Calculated properties

* ClH₅Na₆ in No. 12: r2SCAN shifted to the HSE06 gap refractive index n (λ → ∞) 1.64, high-frequency relative permittivity 2.69, refractive index at a wavelength of 589 nm 1.68, optical birefringence (λ → ∞) 0.002, birefringence (λ = 589 nm) 0.002, Abbe's number 21
* AgCs₂F₆ in No. 139: r2SCAN shifted to the HSE06 gap refractive index n (λ → ∞) 1.68, high-frequency relative permittivity 2.84, refractive index at a wavelength of 589 nm 1.64, optical birefringence (λ → ∞) 0.009, birefringence (λ = 589 nm) 0.206, lowest photon energy with direct absorption coefficient α_dir ≥ 1 μm⁻¹ 2.00 eV
* KPb₂Rb₃Zn₂ in No. 6: r2SCAN shifted to the HSE06 gap with spin–orbit coupling refractive index n (λ → ∞) 3.43, high-frequency relative permittivity 11.8, refractive index at a wavelength of 589 nm 3.53, optical birefringence (λ → ∞) 0.817, birefringence (λ = 589 nm) 1.720, lowest photon energy with direct absorption coefficient α_dir ≥ 1 μm⁻¹ 0.81 eV
* Na4Ce3BiS8 in R-3m: r2SCAN shifted to the HSE06 gap refractive index n (λ → ∞) 2.15, high-frequency relative permittivity 4.61, refractive index at a wavelength of 589 nm 2.21, optical birefringence (λ → ∞) 0.121, birefringence (λ = 589 nm) 0.138, Abbe's number 24
* AgBaFSe in No. 129: r2SCAN shifted to the HSE06 gap refractive index n (λ → ∞) 2.28, high-frequency relative permittivity 5.22, refractive index at a wavelength of 589 nm 2.46, optical birefringence (λ → ∞) 0.046, birefringence (λ = 589 nm) 0.108, lowest photon energy with direct absorption coefficient α_dir ≥ 1 μm⁻¹ 2.30 eV
* ClFr₂H in No. 166: r2SCAN+rVV10 shifted to the HSE06 gap refractive index n (λ → ∞) 1.69, high-frequency relative permittivity 2.85, refractive index at a wavelength of 589 nm 1.73, optical birefringence (λ → ∞) 0.004, birefringence (λ = 589 nm) 0.006, Abbe's number 25
* Ac₂O₅PtRa in No. 127: r2SCAN shifted to the HSE06 gap refractive index n (λ → ∞) 2.18, high-frequency relative permittivity 4.75, refractive index at a wavelength of 589 nm 2.24, optical birefringence (λ → ∞) 0.026, birefringence (λ = 589 nm) 0.029, Abbe's number 26
* AsCd₃Cl₃ in No. 62: r2SCAN+rVV10 shifted to the HSE06 gap refractive index n (λ → ∞) 2.17, high-frequency relative permittivity 4.72, refractive index at a wavelength of 589 nm 2.30, optical birefringence (λ → ∞) 0.054, birefringence (λ = 589 nm) 0.050, lowest photon energy with direct absorption coefficient α_dir ≥ 1 μm⁻¹ 2.71 eV
* NpO₈P₂Rb₂ in No. 147: r2SCAN shifted to the HSE06 gap refractive index n (λ → ∞) 1.59, high-frequency relative permittivity 2.51, refractive index at a wavelength of 589 nm 1.60, optical birefringence (λ → ∞) 0.002, birefringence (λ = 589 nm) 0.001, Abbe's number 53
* H₁₄N₄O₆RuS₂ in No. 14: r2SCAN+rVV10 shifted to the HSE06 gap refractive index n (λ → ∞) 1.74, high-frequency relative permittivity 3.03, refractive index at a wavelength of 589 nm 1.76, optical birefringence (λ → ∞) 0.105, birefringence (λ = 589 nm) 0.117, Abbe's number 46
* K₃O₉PaTa₂ in No. 164: r2SCAN shifted to the HSE06 gap refractive index n (λ → ∞) 2.03, high-frequency relative permittivity 4.13, refractive index at a wavelength of 589 nm 2.08, optical birefringence (λ → ∞) 0.000, birefringence (λ = 589 nm) 0.001, Abbe's number 28
* BaCeAuSe3 in Cmcm: r2SCAN+rVV10 shifted to the HSE06 gap refractive index n (λ → ∞) 2.51, high-frequency relative permittivity 6.30, refractive index at a wavelength of 589 nm 2.66, optical birefringence (λ → ∞) 0.054, birefringence (λ = 589 nm) 0.069, lowest photon energy with direct absorption coefficient α_dir ≥ 1 μm⁻¹ 2.50 eV
* shimazakiite-4O (B₂Ca₂O₅): r2SCAN shifted to the HSE06 gap refractive index n (λ → ∞) 1.64, high-frequency relative permittivity 2.70, refractive index at a wavelength of 589 nm 1.66, optical birefringence (λ → ∞) 0.051, birefringence (λ = 589 nm) 0.053, Abbe's number 66
* C₄H₅NO₃ in No. 19: r2SCAN+rVV10 shifted to the HSE06 gap refractive index n (λ → ∞) 1.65, high-frequency relative permittivity 2.72, refractive index at a wavelength of 589 nm 1.67, optical birefringence (λ → ∞) 0.122, birefringence (λ = 589 nm) 0.133, Abbe's number 42
* Cs₆F₈Pb in No. 148: r2SCAN shifted to the HSE06 gap refractive index n (λ → ∞) 1.58, high-frequency relative permittivity 2.51, refractive index at a wavelength of 589 nm 1.60, optical birefringence (λ → ∞) 0.003, birefringence (λ = 589 nm) 0.003, Abbe's number 52
* CsF₆NiPd in No. 5: r2SCAN+U shifted to the HSE06 gap refractive index n (λ → ∞) 1.56, high-frequency relative permittivity 2.43, refractive index at a wavelength of 589 nm 1.59, optical birefringence (λ → ∞) 0.072, birefringence (λ = 589 nm) 0.084, Abbe's number 20
* As₆BaBe₈ in No. 148: r2SCAN shifted to the HSE06 gap refractive index n (λ → ∞) 3.04, high-frequency relative permittivity 9.26, refractive index at a wavelength of 589 nm 3.41, optical birefringence (λ → ∞) 0.097, birefringence (λ = 589 nm) 0.067, lowest photon energy with direct absorption coefficient α_dir ≥ 1 μm⁻¹ 1.54 eV
* BaO₆RuV in No. 149: r2SCAN shifted to the HSE06 gap refractive index n (λ → ∞) 2.40, high-frequency relative permittivity 5.78, refractive index at a wavelength of 589 nm 2.71, optical birefringence (λ → ∞) 0.372, birefringence (λ = 589 nm) 0.692, lowest photon energy with direct absorption coefficient α_dir ≥ 1 μm⁻¹ 2.32 eV
* HgTe₂Zn in No. 8: r2SCAN+rVV10 shifted to the HSE06 gap refractive index n (λ → ∞) 3.08, high-frequency relative permittivity 9.48, refractive index at a wavelength of 589 nm 3.55, optical birefringence (λ → ∞) 0.042, birefringence (λ = 589 nm) 0.097, lowest photon energy with direct absorption coefficient α_dir ≥ 1 μm⁻¹ 1.07 eV
* In₄S₈Sn in No. 160: r2SCAN shifted to the HSE06 gap refractive index n (λ → ∞) 2.54, high-frequency relative permittivity 6.46, refractive index at a wavelength of 589 nm 2.75, optical birefringence (λ → ∞) 0.022, birefringence (λ = 589 nm) 0.022, lowest photon energy with direct absorption coefficient α_dir ≥ 1 μm⁻¹ 2.16 eV
* C₁₉H₁₂O₂S in No. 2: r2SCAN+rVV10 shifted to the HSE06 gap refractive index n (λ → ∞) 2.09, high-frequency relative permittivity 4.38, refractive index at a wavelength of 589 nm 2.54, optical birefringence (λ → ∞) 0.961, birefringence (λ = 589 nm) 1.960, lowest photon energy with direct absorption coefficient α_dir ≥ 1 μm⁻¹ 1.99 eV
* Nb₂O₉Sr₄ in No. 176: r2SCAN shifted to the HSE06 gap refractive index n (λ → ∞) 1.90, high-frequency relative permittivity 3.62, refractive index at a wavelength of 589 nm 1.94, optical birefringence (λ → ∞) 0.089, birefringence (λ = 589 nm) 0.097, Abbe's number 37
* Bi₄La₂O₉ in No. 165: r2SCAN shifted to the HSE06 gap with spin–orbit coupling refractive index n (λ → ∞) 2.37, high-frequency relative permittivity 5.62, refractive index at a wavelength of 589 nm 2.50, optical birefringence (λ → ∞) 0.063, birefringence (λ = 589 nm) 0.084, Abbe's number 14
* vacancy-ordered double perovskite Br₆PtRb₂: r2SCAN+rVV10 shifted to the HSE06 gap refractive index n (λ → ∞) 2.11, high-frequency relative permittivity 4.45, refractive index at a wavelength of 589 nm 2.29, lowest photon energy with direct absorption coefficient α_dir ≥ 1 μm⁻¹ 2.73 eV, computed blueshift of the absorption onset from the bandgap 0.65 eV, lowest photon energy with direct absorption coefficient α_dir ≥ 10 μm⁻¹ 2.89 eV